r²SCAN gives TaFeSi2 in Immm a volume of the conventional unit cell (Z = 12) of 620.6 Å³. r2SCAN+rVV10 gives Hg2InBr in Cmcm a cell volume of 452.3 Å³, a number of formula units Z of 4 and a volume per atom of 28.27 Å³. r2SCAN+rVV10 predicts that monoclinic CrMo$_{2}$Te$_{6}$ in C2/m, no. 12 has a unit-cell volume (18 atoms) of 460.4 Å³. r²SCAN predicts that monoclinic Ca$_{2}$SbN$_{3}$ in C2/c, no. 15 has a cell volume V (24 atoms) of 381.5 Å³. revPBE predicts that orthorhombic K$_{2}$AgVS$_{4}$ in Fddd, no. 70 has a cell volume (Z = 8) of 1900 Å³. r²SCAN gives orthorhombic Sr$_{3}$ScAlN$_{4}$ in Pnna, no. 52 a unit-cell volume of 608.8 Å³ and a number of formula units Z of 4. r2SCAN+rVV10 gives RbAu4Sb4 in P42/nmc a conventional cell volume of 464.2 Å³ and a number of formula units Z of 2. PBE+U gives tetragonal CsRbCu$_{2}$Hf$_{2}$N$_{4}$ in I$\bar{4}$2m, no. 121 a unit cell volume of 387.2 Å³ and a number of formula units Z of 2. BLYP predicts that dimorphite (As$_{4}$S$_{3}$) (remark: it relaxed far from the starting structure) has a cell volume of 3315 Å³, a number of atoms in the cell of 28 and a volume per atom of 118.4 Å³. r²SCAN predicts that CaSn2O3 in Pnma has a cell volume V (Z = 4) of 447.1 Å³. r²SCAN gives tetragonal Er$_{5}$Pd$_{2}$Cu$_{2}$ in I4/mmm, no. 139 a volume of the conventional unit cell of 387.2 Å³ and a number of formula units Z of 2. GGA-PBEsol gives orthorhombic ZrMo$_{7}$Si$_{8}$ in Pmmm, no. 47 a volume of the unit cell of 231.9 Å³, a number of formula units Z of 1 and a volume per atom of 14.49 Å³. HSE gives monoclinic MnSn(PO$_{4}$)$_{2}$ in P2$_{1}$/m, no. 11 a unit cell volume (Z = 2) of 302.9 Å³. HSE gives triclinic Au$_{4}$Sn$_{3}$GeAs$_{4}$ in P1, no. 1 a unit cell volume of 293.3 Å³ and a number of atoms in the cell of 12. r²SCAN predicts that tetragonal MgVPt$_{14}$ in P4/mmm, no. 123 has a cell volume V (16 atoms) of 241.3 Å³. r²SCAN predicts that monoclinic RbZnAsO$_{4}$ in P2$_{1}$, no. 4 has a cell volume V (Z = 4) of 459.2 Å³. PET-OMAD-S (machine-learned potential) gives hexagonal BaAlSi in P$\bar{6}$m2, no. 187 a unit-cell volume of 80.62 Å³ and a number of formula units Z of 1. GGA-PBE gives tetragonal Ba$_{2}$Bi in I4/mmm, no. 139 a volume of the conventional unit cell (12 atoms) of 550.7 Å³. GGA-PBEsol predicts that W3VMn8 in P3m1 has a volume of the unit cell (Z = 1) of 142.3 Å³. PET-OMat-S+D3(BJ) (machine-learned potential) gives monoclinic Mg$_{3}$ZnSi$_{4}$N$_{8}$ in C2, no. 5 a unit cell volume of 335.3 Å³ and a number of formula units Z of 2. r2SCAN+U+rVV10 gives orthorhombic CoTiI$_{5}$ in Cmme, no. 67 a cell volume (Z = 4) of 1077 Å³. r2SCAN+U gives orthorhombic NiGe$_{7}$V$_{8}$O$_{32}$ in Fmm2, no. 42 a volume of the conventional unit cell of 1851 Å³ and a number of atoms in the cell of 192. r2SCAN+rVV10 predicts that tetragonal RbBr$_{3}$ in P4/mmm, no. 123 has a cell volume V of 186.9 Å³, a number of formula units Z of 1 and a volume per atom of 46.72 Å³. r2SCAN+rVV10 predicts that monoclinic Pb$_{7}$Bi$_{4}$Se$_{13}$ in C2/m, no. 12 has a cell volume of 1398 Å³, a number of atoms in the cell of 48 and a volume per atom of 29.12 Å³.